Simulation summary

Within r2SCAN+rVV10, HoInTe2 (space group R-3m) is found to have an absorption of a small sphere in water (400 to 700 nm) of 3.4 μm²/μm³ and an absorption of a small sphere in water (700 to 1350 nm) of 0.14 μm²/μm³.
tetragonal Mg5RhAu2In2 (space group P4/mbm) was studied in r2SCAN meta-GGA, where its absorption of a small sphere in water (400 to 700 nm) equals 14 μm²/μm³ and its absorption of a small sphere in water (700 to 1350 nm) equals 2.5 μm²/μm³.
BaBi5 (space group Cmmm) was studied in r2SCAN+rVV10, where its absorption of a small sphere in water (400 to 700 nm) equals 12 μm²/μm³ and its absorption of a small sphere in water (700 to 1350 nm) equals 3.5 μm²/μm³.
Within r2SCAN meta-GGA, hexagonal Nb4AuZnC2 (space group P-6m2) is found to have an absorption of a small sphere in water (400 to 700 nm) of 12 μm²/μm³ and an absorption of a small sphere in water (700 to 1350 nm) of 5.2 μm²/μm³.
Within r2SCAN meta-GGA, trigonal BaLaNi2P2 (space group P-3m1) is found to have an absorption of a small sphere in water (400 to 700 nm) of 22 μm²/μm³ and an absorption of a small sphere in water (700 to 1350 nm) of 8.5 μm²/μm³.
monoclinic La4GeSb2Se (space group P2/m) was studied in r2SCAN+rVV10, where its absorption of a small sphere in water (400 to 700 nm) equals 13 μm²/μm³ and its absorption of a small sphere in water (700 to 1350 nm) equals 6.8 μm²/μm³.
Within r2SCAN meta-GGA, monoclinic Au7Sn2Ge2 (space group C2/m) is found to have an absorption of a small sphere in water (400 to 700 nm) of 13 μm²/μm³ and an absorption of a small sphere in water (700 to 1350 nm) of 2.6 μm²/μm³.
Within r2SCAN meta-GGA, trigonal CoRhSb2 (space group P-3m1) is found to have an absorption of a small sphere in water (400 to 700 nm) of 18 μm²/μm³ and an absorption of a small sphere in water (700 to 1350 nm) of 6.5 μm²/μm³.
Within r2SCAN meta-GGA, monoclinic Cu2Ag3In4 (space group C2/m) is found to have an absorption of a small sphere in water (400 to 700 nm) of 14 μm²/μm³ and an absorption of a small sphere in water (700 to 1350 nm) of 2.6 μm²/μm³.
tetragonal TaNi6In (space group P4/mmm) was studied in r2SCAN meta-GGA, where its absorption of a small sphere in water (400 to 700 nm) equals 13 μm²/μm³ and its absorption of a small sphere in water (700 to 1350 nm) equals 2.3 μm²/μm³.
Within r2SCAN meta-GGA, tetragonal BaScPt2Zn (space group I-4m2) is found to have an absorption of a small sphere in water (400 to 700 nm) of 19 μm²/μm³ and an absorption of a small sphere in water (700 to 1350 nm) of 6.9 μm²/μm³.
orthorhombic WRh5 (space group Cmmm) was studied in r2SCAN meta-GGA, where its absorption of a small sphere in water (400 to 700 nm) equals 6.8 μm²/μm³ and its absorption of a small sphere in water (700 to 1350 nm) equals 2.2 μm²/μm³.